{"compound": "Ta2TiVSi4", "space_group": "Pmm2", "method": "GGA-PBEsol", "volume of the conventional unit cell [Å³]": 117.5, "number of formula units Z": 1}
{"compound": "Ga5AlN3Sb3", "space_group": "Cm", "method": "HSE", "unit cell volume [Å³]": 439.5, "number of formula units Z": 2}
{"compound": "ScGaAl4N6", "space_group": "Cm", "method": "GGA-PBEsol", "volume of the unit cell (24 atoms) [Å³]": 267.5}
{"compound": "Sc4PtCu2Ga", "space_group": "R-3m", "method": "PET-OMat-S (machine-learned potential)", "volume of the unit cell (hexagonal axes, Z = 3) [Å³]": 428.8}